Simulation summary

According to r2SCAN meta-GGA, AuRhTi<sub>6</sub> (Pm-3) has an imaginary part of the interband dielectric function at 3 eV of 12 and an imaginary part of the interband dielectric function at 5 eV of 7.7.
According to r2SCAN meta-GGA, Cu<sub>2</sub>BaF<sub>8</sub> (P-1) has a magnetic moment per atom of 0.36 μB per atom.
According to r2SCAN meta-GGA, Zr3Co (Pnma) has a density of states at the Fermi energy of 1.21 per eV per atom.
At the HSE06 hybrid DFT level, magnesite (magnesium carbonate) (R-3c) shows a lattice parameter a of 4.634 Å and a cell parameter along the c axis of 15.067 Å. Experiment gives it a = 4.633, c = 15.016 Å (magnesite).